DFT results

Formula & Symmetry & Method & Result \\
\hline
ScHf3CN3 & Pm-3m & r2SCAN meta-GGA & unit cell volume 93.92 Å³; number of formula units Z 1 \\
intermetallic Mg8IrAu7Sn8 & F-43m & r2SCAN meta-GGA & unit cell volume 2114 Å³; number of atoms in the cell 96; volume per atom 22.02 Å³ \\
lanthanum niobium sulfide LaNbS4 & P2/c & r2SCAN+rVV10 & unit cell volume 280.3 Å³; number of formula units Z 2 \\
hafnium zirconium titanium sulfide HfZrTi2S8 & P-1 & HSE06+D3 & cell volume V 253.8 Å³; number of formula units Z 1 \\